DFT results

Task: estimate the r2SCAN+rVV10 result for IOF3 (iodosyl trifluoride) (P2_12_12_1).
Answer: mass density 4.48 g/cm^3, formation energy ΔE_cp relative to the most competing phases 6 meV/atom and cohesive energy per atom 2.72 eV atom⁻¹

Task: estimate the r2SCAN+rVV10 result for Ho4ScO5Br5 (P4/ncc).
Answer: mass density 6.25 g/cm^3 and formation energy ΔE_cp relative to the most competing phases 22 meV/atom

In experiments on FeF3 (hexagonal), the density is 3.52 g/cm³.
Task: estimate the PBE+U result for FeF3 (iron(III) fluoride) (R32).
Answer: mass density 3.06 g/cm^3

Q: What does r2SCAN+rVV10 give for K3SbS4 (potassium thioantimonate) (I-43m)?
A: The mass density is 2.72 g/cm^3, the formation energy ΔE_cp relative to the most competing phases is 6 meV/atom and the cohesive energy per atom is 3.31 eV atom⁻¹.

Q: What does r2SCAN+rVV10 give for BaPb(CO3)2 (Pm)?
A: The mass density is 5.67 g/cm^3, the formation energy ΔE_cp relative to the most competing phases is 19 meV/atom and the cohesive energy per atom is 5.78 eV atom⁻¹.

Task: estimate the r2SCAN+rVV10 result for TlCuFe2Se4 (P4_122).
Answer: mass density 5.71 g/cm^3 and cohesive energy per atom 3.77 eV atom⁻¹

Task: estimate the r2SCAN+rVV10 result for Li2SiTeO6 (P-31c).
Answer: mass density 4.57 g/cm^3, formation energy ΔE_cp relative to the most competing phases 5 meV/atom and cohesive energy per atom 4.89 eV atom⁻¹

Q: What does r²SCAN give for NpAu2Pb (Fm-3m)?
A: The mass density is 14.94 g/cm^3, the formation energy ΔE_cp relative to the most competing phases is 23 meV/atom, the cohesive energy per atom is 3.97 eV atom⁻¹ and the D(E_F) is 0.41 per eV per atom.

Experimentally, LiClO4 (orthorhombic, Pnma) has a density of 2.43 g/cm³ (293 K).
Q: What does rev-vdW-DF2 give for LiClO4 (lithium perchlorate) (I4_1/amd)?
A: The mass density is 2.47 g/cm^3.

Task: estimate the r²SCAN result for LaSmAl (Pnma).
Answer: mass density 5.91 g/cm^3, formation energy ΔE_cp relative to the most competing phases 18 meV/atom and D(E_F) 0.97 per eV per atom

Q: What does r2SCAN+rVV10 give for CsNbCl3 (Fd-3m)?
A: The mass density is 3.52 g/cm^3, the formation energy ΔE_cp relative to the most competing phases is 293 meV/atom, the cohesive energy per atom is 3.89 eV atom⁻¹ and the D(E_F) is 0.05 per eV per atom.

Q: What does PBE give for Zr3TaNi2 (Fmm2)?
A: The mass density is 8.98 g/cm^3, the formation energy ΔE_cp relative to the most competing phases is 42 meV/atom, the cohesive energy per atom is 6.32 eV atom⁻¹ and the D(E_F) is 0.87 per eV per atom.